Simulation summary

Within r²SCAN+rVV10, Na2TlAlTe4 in I-42m is found to have a V/N of 30.0 Å^3/atom.
Mg3PbS in Pm-3m was studied in r²SCAN+rVV10, where its E_form equals -0.42 eV per atom.
Within GLLB-SC, GeBi3SbSe7 in P3m1 is found to have a hole effective mass (harmonic mean over directions) of 0.203 m0.
Within PBE, Nd3Tl5 in Cmcm is found to have an E_form of -0.38 eV per atom.
Within PET-OMAD-S (machine-learned potential), beta-tin silicon is found to have an elastic tensor component C44 of 56.47 GPa, a highest phonon frequency at q = 0 for the cell used in the calculation of 363.1 cm^-1, a Poisson's ratio (Voigt–Reuss–Hill average) of 0.318, a polycrystalline longitudinal sound velocity of 7.475 km s⁻¹, a transverse elastic wave velocity in the polycrystal of 3.861 km s⁻¹ and a Debye temperature from elastic constants of 521.4 K. As measured, Si (Fd-3m) has a longitudinal speed of sound of 8.43 km/s and a transverse speed of sound of 5.32 km/s (298 K, quasi-isotropic). As measured, Si (diamond cubic, Fd-3m) has a Poisson's ratio of 0.28 (300 K, (100) orientation). As measured, Si (diamond, Fd-3m) has a Debye temperature of 647 K (0 K).
ThNTe in P4/nmm (wavelength: 633, thickness: 10) was studied in PBEsol, for the best-conducting or the mean polarisation, where its energy of the lowest-lying plasmon mode for the most conducting or the mean polarization equals 2.17 eV.
LiSr2AuP2 in Pmma was studied in r²SCAN+rVV10, where its density ρ equals 5.47 g/cc, its decomposition energy (negative if stable) equals 18 meV atom⁻¹ and its atomization energy per atom equals 3.82 eV per atom.
PtCoO2 in R-3m was studied in PBEsol, where its E_form equals -0.91 eV per atom.